When monoclinic intermetallic Ni3Pt2Cu2 (C2/m, no. 12) is calculated with r²SCAN (remark: metallic, and in good metals electrons carry most of the heat), the B/G is 2.76, the P-wave velocity VP is 4.71 km/s, the transverse acoustic velocity is 2.33 km/s, the vm is 2.61 km/s, the Debye characteristic temperature is 337 K and the lower limit of lattice thermal conductivity is 0.98 W/(m K).

We ran r2SCAN+rVV10 on monoclinic SrNb2O6(010) with a cubic Si(110) overlayer and found that its ideal work of separation (W_sep) is 1.33 J m⁻², its shortest interatomic distance across the interface is 1.70 Å and its dipole-induced potential shift at the interface is 1.62 eV.

When tetragonal intermetallic W2IrPt (P4/mmm, no. 123) is calculated with GGA-PBEsol, the enthalpy of formation is -0.26 eV/atom.

When cubic strontium silver nickel oxide (SrAg3Ni4O12) (Im-3, no. 204) is calculated with r2SCAN+U, the L* is 63, the a* (CIELAB colour) is -4, the CIE b* is -1 and the CIELAB chroma C* is 4.

When Pd2CuZn5 (I4/mmm) is calculated with r²SCAN, the enthalpy of formation is -0.31 eV/atom.

When CuMnAm2O6 (P21/c) is calculated with r2SCAN+U, the cell volume per atom is 11.5 Å^3/atom.

We ran r²SCAN on monoclinic intermetallic La3Co2Sn3 (C2/m, no. 12) and found that its log-log slope of magnetic moment versus volume is 10.4 and its K is 58.5 GPa.

We ran r²SCAN on orthorhombic intermetallic NiAg3Al6 (Pnnm, no. 58) and found that its unscreened intraband plasma energy is 5.03 eV, its minimum principal-axis bare plasma energy ħω_p,min is 4.23 eV, its lowest-energy plasmon is 14.87 eV, its plasmonic FOM (−Re ε/Im ε) at 633 nm is 0.24, its solar energy absorption of an opaque layer is 33 % and its daylight transmittance of a 10 nm film is 14 %.

When orthorhombic intermetallic Sr2Zn2Bi3 (Cmcm, no. 63) is calculated with r2SCAN+rVV10, the plasma energy ħω_p is 3.75 eV, the root-mean-square Fermi velocity is 9.71 ×10⁵ m/s, the bulk resistivity × electron mean free path is 36.1 ×10⁻¹⁶ Ω m², the ħω_p,min is 1.07 eV, the ħω_p (max) is 5.08 eV and the product of bulk resistivity and mean free path (ρ0λ) along the optimal axis is 20.5 ×10⁻¹⁶ Ω m².

We ran GGA-PBEsol on Cu3AsSe4 (P-43m) (at 0.5 GPa) and found that its frequency of the lowest Γ-point optical mode (negative values denote imaginary frequencies) is 58.74 cm-1.

We ran r2SCAN+SOC on orthorhombic copper metasilicate (Pmma, no. 51) (remark: not the ground state) and found that its net spin moment is 0.20 μB per atom.

When orthorhombic vanadium manganese arsenide (VMnAs2) (Pmc21, no. 26) is calculated with r²SCAN, the enthalpy of formation is -0.52 eV/atom.

When a cubic YNi2(100)/orthorhombic Ca2Sn(001) Schottky contact is calculated with r2SCAN+rVV10 with HSE06 band edges (remark: this method failed a lab check: a barrier's change between two metals on one substrate), the Schottky barrier to the conduction band is 0.42 eV and the Schottky barrier to the valence band is -0.04 eV.

We ran r2SCAN+rVV10 on triclinic C26H20O4 (P-1, no. 2) and found that its B/G is 2.34, its P-wave velocity VP is 3.68 km/s, its transverse acoustic velocity is 1.92 km/s, its vm is 2.15 km/s, its Debye characteristic temperature is 303 K and its lower limit of lattice thermal conductivity is 0.94 W/(m K).

When monoclinic FeOSe (P21/c, no. 14) is calculated with r²SCAN (remark: may be too low, without LO-TO splitting), the highest phonon frequency ω_max is 414 cm-1.

We ran HSE on monoclinic Ba3CaP2Br2 (Cm, no. 8) and found that its calculated smallest valence-to-conduction band separation at the same k-point is 2.00 eV and its calculated band gap including spin-orbit coupling is 1.95 eV.

We ran r2SCAN+SOC on V6FeRu (Cmmm) and found that its magneto-crystalline anisotropy energy density K_MCA is 0.0076 MJ/m³ and its magnetic anisotropy energy (MAE) is 0.0049 meV per magnetic atom.

When Cr2P5O15 (P2/c) is calculated with r2SCAN+U, the energy above the hull (EAH) is 61 meV/atom and the density is 3.06 g/cm³.

We ran r²SCAN on monoclinic celsian barium aluminosilicate and found that its electron band mass is 0.48 m₀.

We ran GGA-PBEsol on MgCd2Zn2S5 (Imm2) (remark: without LO-TO splitting) and found that its highest phonon wavenumber at q = 0 (without LO–TO splitting) is 384 cm-1.

When trigonal strontium calcium copper arsenide (SrCaCu2As2) (P-3m1, no. 164) is calculated with r2SCAN shifted to the HSE06 gap, the calculated absorption edge offset above Eg is 0.64 eV, the direct absorption edge (α = 10 μm⁻¹) is 2.07 eV, the direct absorption coefficient at 589 nm is 15 per μm and the ideal solar cell efficiency η (thickness L = 0.5 μm, direct absorption) is 8.7 %.

We ran r2SCAN+rVV10 on SeAt (P-1) and found that its m*e (∥ layers) is 0.27 m₀, its electron DOS effective mass is 1.6 m₀, its conduction-band effective DOS at 300 K is 5.2e+19 cm⁻³, its energy separation to the next conduction band is 0.75 eV, its mh is 0.17 m₀ and its intralayer hole effective mass is 0.12 m₀.

We ran r2SCAN+U on monoclinic SrCrP2O7 (P21/c, no. 14) (evaluated at temperature T = 600 K) and found that its lattice thermal conductivity is 1.5 W/(m K), its kL (no isotope scattering) is 1.5 W/(m K), its lattice thermal conductivity at a crystallite size of 100 nm is 1.4 W/(m K), its lattice thermal diffusivity is 0.53 mm²/s, its heat capacity at constant volume (Cv) is 2.79 MJ/(m³ K) and its heat-capacity-weighted anharmonic phonon linewidth as a percentage of frequency is 4.0.

We ran r²SCAN on the (110) surface of Ba4YCo3O12 (C2/m) (ending in Y over Ba) and found that its workfunction is 1.74 eV.